First-principles data

C18H20Cl6N2O2Pt (space group P-1); r2SCAN+rVV10; theoretical SOC-corrected minimum direct gap 2.33 eV
MgPb2TeO6 (space group R-3); r²SCAN; theoretical SOC-corrected minimum direct gap 3.32 eV